Computed values

Task: estimate the r2SCAN result for triclinic strontium hafnium iridium oxide Sr4Hf3IrO12 (No. 2).
Answer: computed whole band gap of the insulating spin 2.59 eV

Task: estimate the HSE06+D3 result for monoclinic indium sulfide In2S5 (No. 15).
Answer: magnetic moment 0.0 μB per atom